DFT results

## CrMn2Co in #123
r2SCAN results
chromium electric field gradient (Vzz): -0.85 ×10²¹ V/m²
electric field gradient asymmetry η at the chromium nucleus: 0.00
magnitude of the Cr quadrupole coupling constant: 3.08 MHz
highest Cr NQR frequency: 1.54 MHz
manganese electric field gradient (Vzz): -0.61 ×10²¹ V/m²
electric field gradient asymmetry η at the manganese nucleus: 0.00

## Y6NS5 in #12
r2SCAN results
nitrogen electric field gradient (Vzz): 0.25 ×10²¹ V/m²
electric field gradient asymmetry η at the nitrogen nucleus: 0.37
magnitude of the N quadrupole coupling constant: 0.125 MHz
highest N NQR frequency: 0.105 MHz

## K2Hg2HfI6 in #12
r2SCAN+rVV10 results
potassium electric field gradient (Vzz): 0.91 ×10²¹ V/m²
electric field gradient asymmetry η at the potassium nucleus: 0.02
magnitude of the K quadrupole coupling constant: 1.33 MHz
highest K NQR frequency: 0.663 MHz
hafnium electric field gradient (Vzz): -1.70 ×10²¹ V/m²

## LiSr3Be3(BO3)3F4 in R3m
r2SCAN results
lithium electric field gradient (Vzz): 0.153 ×10²¹ V/m²
electric field gradient asymmetry η at the lithium nucleus: 0.00
magnitude of the Li quadrupole coupling constant: 0.148 MHz
highest Li NQR frequency: 0.074 MHz
strontium electric field gradient (Vzz): -2.61 ×10²¹ V/m²
electric field gradient asymmetry η at the strontium nucleus: 0.38

## Cs2LiCuCl4 in #70
r2SCAN+rVV10 results
chlorine electric field gradient (Vzz): 5.52 ×10²¹ V/m²
electric field gradient asymmetry η at the chlorine nucleus: 0.51
magnitude of the Cl quadrupole coupling constant: 10.9 MHz
highest Cl NQR frequency: 5.68 MHz

## NaLiNH in #62
r2SCAN results
hydrogen electric field gradient (Vzz): 3.91 ×10²¹ V/m²
electric field gradient asymmetry η at the hydrogen nucleus: 0.01
magnitude of the H quadrupole coupling constant: 0.270 MHz
highest H NQR frequency: 0.203 MHz

## Li2BaNpF8 in #5
r2SCAN+U results
barium electric field gradient (Vzz): -9.05 ×10²¹ V/m²
electric field gradient asymmetry η at the barium nucleus: 0.20
magnitude of the Ba quadrupole coupling constant: 51.7 MHz
highest Ba NQR frequency: 26.0 MHz

## UO2(H2AsO4)2·H2O in #15
r2SCAN+rVV10 results
uranium electric field gradient (Vzz): 108 ×10²¹ V/m²
electric field gradient asymmetry η at the uranium nucleus: 0.02
arsenic electric field gradient (Vzz): -4.08 ×10²¹ V/m²
electric field gradient asymmetry η at the arsenic nucleus: 0.61
magnitude of the As quadrupole coupling constant: 30.7 MHz
highest As NQR frequency: 16.2 MHz

## La5BiTe4 in I4/mmm
r2SCAN+rVV10 results
bismuth electric field gradient (Vzz): 2.20 ×10²¹ V/m²
electric field gradient asymmetry η at the bismuth nucleus: 0.00
magnitude of the Bi quadrupole coupling constant: 22.5 MHz
highest Bi NQR frequency: 3.75 MHz

## La2YRh4Sn3 in #115
r2SCAN results
lanthanum electric field gradient (Vzz): 6.13 ×10²¹ V/m²
electric field gradient asymmetry η at the lanthanum nucleus: 0.52
magnitude of the La quadrupole coupling constant: 30.5 MHz
highest La NQR frequency: 6.36 MHz
yttrium electric field gradient (Vzz): 8.80 ×10²¹ V/m²
electric field gradient asymmetry η at the yttrium nucleus: 0.00

## CuBe2GaSe4 in #121
r2SCAN results
selenium electric field gradient (Vzz): 13.4 ×10²¹ V/m²
electric field gradient asymmetry η at the selenium nucleus: 0.74

## Cs2UO2Se2 in #12
r2SCAN+rVV10 results
oxygen electric field gradient (Vzz): 0.82 ×10²¹ V/m²
electric field gradient asymmetry η at the oxygen nucleus: 0.71
magnitude of the O quadrupole coupling constant: 0.509 MHz
highest O NQR frequency: 0.141 MHz
selenium electric field gradient (Vzz): -11.1 ×10²¹ V/m²
electric field gradient asymmetry η at the selenium nucleus: 0.08

## CsFeScSe3 in #63
r2SCAN+rVV10 results
scandium electric field gradient (Vzz): 1.28 ×10²¹ V/m²
electric field gradient asymmetry η at the scandium nucleus: 0.15
magnitude of the Sc quadrupole coupling constant: 6.79 MHz
highest Sc NQR frequency: 1.45 MHz

## Ge2VSe4 in #166
r2SCAN+rVV10 results
germanium electric field gradient (Vzz): -3.58 ×10²¹ V/m²
electric field gradient asymmetry η at the germanium nucleus: 0.11
magnitude of the Ge quadrupole coupling constant: 17.0 MHz
highest Ge NQR frequency: 2.83 MHz
vanadium electric field gradient (Vzz): -4.15 ×10²¹ V/m²
electric field gradient asymmetry η at the vanadium nucleus: 0.15

## CsTl2MnCl5 in #140
r2SCAN+U+rVV10 results
manganese electric field gradient (Vzz): -1.87 ×10²¹ V/m²
electric field gradient asymmetry η at the manganese nucleus: 0.00
magnitude of the Mn quadrupole coupling constant: 14.9 MHz
highest Mn NQR frequency: 4.48 MHz

## TaVRhPt in #47
r2SCAN results
vanadium electric field gradient (Vzz): 0.66 ×10²¹ V/m²

## Zr6RuAs2 in P-62m
r2SCAN results
ruthenium electric field gradient (Vzz): 16.0 ×10²¹ V/m²
electric field gradient asymmetry η at the ruthenium nucleus: 0.00
magnitude of the Ru quadrupole coupling constant: 178 MHz
highest Ru NQR frequency: 53.5 MHz
arsenic electric field gradient (Vzz): -1.32 ×10²¹ V/m²
electric field gradient asymmetry η at the arsenic nucleus: 0.00

## Ba3SrAu3 in P21/m
r2SCAN results
strontium electric field gradient (Vzz): -0.43 ×10²¹ V/m²
electric field gradient asymmetry η at the strontium nucleus: 0.80
magnitude of the Sr quadrupole coupling constant: 3.17 MHz
highest Sr NQR frequency: 0.500 MHz

## Y5Ga2Sb in #140
r2SCAN results
gallium electric field gradient (Vzz): -4.95 ×10²¹ V/m²
electric field gradient asymmetry η at the gallium nucleus: 0.17
magnitude of the Ga quadrupole coupling constant: 20.5 MHz
highest Ga NQR frequency: 10.3 MHz
antimony electric field gradient (Vzz): -5.60 ×10²¹ V/m²
electric field gradient asymmetry η at the antimony nucleus: 0.00

## Sc2MgZrN in #123
r2SCAN results
scandium electric field gradient (Vzz): -5.91 ×10²¹ V/m²
electric field gradient asymmetry η at the scandium nucleus: 0.38
magnitude of the Sc quadrupole coupling constant: 31.4 MHz
highest Sc NQR frequency: 6.64 MHz
magnesium electric field gradient (Vzz): 0.15 ×10²¹ V/m²
electric field gradient asymmetry η at the magnesium nucleus: 0.00

## Ba3RhPt6B2 in #166
r2SCAN results
rhodium electric field gradient (Vzz): -7.84 ×10²¹ V/m²
electric field gradient asymmetry η at the rhodium nucleus: 0.00
electric field gradient asymmetry η at the boron nucleus: 0.00

## Sr2YRhO6 in #14
r2SCAN results
strontium electric field gradient (Vzz): -4.13 ×10²¹ V/m²
electric field gradient asymmetry η at the strontium nucleus: 0.59
magnitude of the Sr quadrupole coupling constant: 30.4 MHz
highest Sr NQR frequency: 4.93 MHz
yttrium electric field gradient (Vzz): 0.80 ×10²¹ V/m²
electric field gradient asymmetry η at the yttrium nucleus: 0.90

## CrNi2Ru in Pmmn
r2SCAN results
chromium electric field gradient (Vzz): -0.36 ×10²¹ V/m²
electric field gradient asymmetry η at the chromium nucleus: 0.45
magnitude of the Cr quadrupole coupling constant: 1.32 MHz
highest Cr NQR frequency: 0.681 MHz
nickel electric field gradient (Vzz): 1.13 ×10²¹ V/m²
electric field gradient asymmetry η at the nickel nucleus: 0.29

## RbLiPaTe4 in #11
r2SCAN+rVV10 results
rubidium electric field gradient (Vzz): 1.73 ×10²¹ V/m²
electric field gradient asymmetry η at the rubidium nucleus: 0.58
magnitude of the Rb quadrupole coupling constant: 5.59 MHz
highest Rb NQR frequency: 2.95 MHz
lithium electric field gradient (Vzz): -0.09 ×10²¹ V/m²
electric field gradient asymmetry η at the lithium nucleus: 0.95